First-principles data

| compound | space group | method | remark | magnetic moment [μB/formula unit] |
|---|---|---|---|---|
| O$_{4}$PdV | I4$_{1}$md | r2SCAN | - | 0.00 |
| Fe4N | P-43m | PBE | another spin order may be lower | 8.88 |
| holmium oxybromide | P4/nmm | r²SCAN+rVV10 | 4f moments left out | 0.00 |
| strontium hexafluorosilicate | R$\bar{3}$m | r2SCAN | - | 0.00 |
| NaCl-type protactinium nitride | - | r²SCAN+rVV10 | - | 0.00 |
| Co$_{3}$NiPd | R3m | HSE06 | doubtful: the run may have ended in a false, metastable or unconverged electronic or spin state; another spin order may be lower | 6.78 |
| B$_{6}$O$_{11}$Sr$_{2}$ | C2 | PBE | - | 0.00 |
| O$_{5}$SnZr$_{2}$ | P2$_{1}$/c | r²SCANh | - | 0.00 |
| CoCuSi$_{2}$Sr$_{2}$ | P$\bar{4}$m2 | AM05 | - | 0.27 |
| ClInPb$_{2}$S$_{2}$ | P3m1 | r²SCAN+rVV10 | - | 0.00 |
| Li$_{2}$S$_{2}$V | P$\bar{3}$m1 | r²SCAN+rVV10 | - | 0.00 |
| CaLa2O2 | I4/mmm | r2SCAN | - | 1.15 |